First-principles data

We ran r2SCAN+rVV10 on Fr2PCl7 (Fm-3m) and found that its unit cell volume is 1158 Å³ and its number of atoms in the cell is 40.

When half-Heusler NbIrGe is calculated with PBEsol, the volume of the conventional unit cell is 211.5 Å³ and the number of formula units Z is 4.

When FePt8 (I4/mmm) is calculated with SevenNet-l3i5 (machine-learned potential), the cell volume is 270.1 Å³ and the number of formula units Z is 2.

We ran PET-OMAD-S (machine-learned potential) on ordered HgGe0.5Si0.5As2 (Fmm2) and found that its unit cell volume (32 atoms) is 790.0 Å³.

We ran r2SCAN on Y4Ga3Sn (Imm2) and found that its cell volume V (16 atoms) is 396.6 Å³ and its volume per atom is 24.79 Å³.

When CsAsSe2 (P21/c) is calculated with r2SCAN, the cell volume V (Z = 8) is 1132 Å³.

When Ni3AuSn2 (P-3m1) is calculated with AM05, the unit-cell volume is 86.99 Å³ and the number of atoms in the cell is 6.

We ran PBE on Sn2GeSi (Pmm2) and found that its cell volume V is 115.3 Å³ and its number of formula units Z is 1.

When BP (Fmm2) is calculated with rev-vdW-DF2, the unit cell volume (Z = 4) is 132.0 Å³ and the volume per atom is 16.50 Å³.

When Pb2ScBiO6 (Fm-3m) is calculated with LDA, the cell volume is 556.0 Å³ and the number of atoms in the cell is 40.

When Lu3ScB8 (P6/mmm) is calculated with PBEsol, the unit cell volume is 127.4 Å³ and the number of formula units Z is 1.

When Cu2TlInSe4 (I-4) is calculated with PET-OMAD-S (machine-learned potential), the unit-cell volume (Z = 2) is 393.6 Å³ and the volume per atom is 24.60 Å³.

We ran PBEsol on GaAl3N4 (Amm2) and found that its cell volume V (16 atoms) is 171.2 Å³.

We ran r2SCAN+rVV10 on In4SnSe4 (I-4) and found that its unit cell volume (Z = 2) is 556.9 Å³.

We ran r2SCAN on Suzuki phase Na6CdCl8 and found that its volume of the conventional unit cell is 1410 Å³ and its number of atoms in the cell is 60.

When SnGeSeS (R3m) is calculated with r2SCAN+rVV10, the cell volume V (hexagonal axes) is 287.5 Å³ and the number of formula units Z is 3.

We ran r2SCAN on ordered YGa0.5Al1.5 (Pmm2) and found that its cell volume (6 atoms) is 124.7 Å³.

We ran MACE-MPA-0+D3(BJ) (machine-learned potential) on HfSnSe4 (P-3m1) and found that its unit cell volume is 151.7 Å³ and its number of atoms in the cell is 6.

When La2Bi (I4/mmm) is calculated with r2SCAN+rVV10, the unit-cell volume (12 atoms) is 406.3 Å³.

We ran SevenNet-l3i5 (machine-learned potential) on Ba2LaNbO6 (C2/m) and found that its unit cell volume (20 atoms) is 333.4 Å³.

We ran LDA on ordered Cd0.5Hg0.5Se (R3m) and found that its volume of the unit cell (hexagonal axes) is 334.9 Å³ and its number of atoms in the cell is 12.

We ran revPBE+D3(BJ) on AlB5As6 (P-6m2) and found that its unit-cell volume (Z = 1) is 216.5 Å³.

When LaRh2Si (Cmcm) is calculated with r2SCAN, the conventional cell volume is 301.4 Å³ and the number of atoms in the cell is 16.

We ran r2SCAN+SOC on CuGaSe2 (P3m1) and found that its unit cell volume (Z = 1) is 88.46 Å³ and its volume per atom is 22.12 Å³.

We ran PET-OMat-S (machine-learned potential) on Au2Ag7 (P-62m) and found that its unit cell volume (9 atoms) is 162.0 Å³.

We ran r2SCAN+D4 on CaMgP (I4/mmm) and found that its conventional cell volume (12 atoms) is 252.5 Å³ and its volume per atom is 21.05 Å³.

We ran HSE06 on GdAgOSe (P4/nmm) and found that its unit cell volume (Z = 2) is 149.5 Å³ and its volume per atom is 18.69 Å³.

We ran r2SCAN+U+rVV10 on Cs2MnPdCl6 (I4/mmm) and found that its conventional cell volume is 537.8 Å³ and its number of atoms in the cell is 20.

We ran SevenNet-l3i5 (machine-learned potential) on Ga7Sb2As5 (R3m) and found that its volume of the conventional unit cell (hexagonal axes, 42 atoms) is 1064 Å³ and its volume per atom is 25.34 Å³.

When LaOAt (P4/nmm) is calculated with HSE06+D3, the unit-cell volume is 169.2 Å³ and the number of formula units Z is 2.

We ran EAM (force field) on Pt2Pd3 (Immm) and found that its unit cell volume is 146.8 Å³ and its number of formula units Z is 2.

When Sc2GeSe (R-3m) is calculated with rev-vdW-DF2, the unit cell volume (hexagonal axes, 12 atoms) is 247.3 Å³.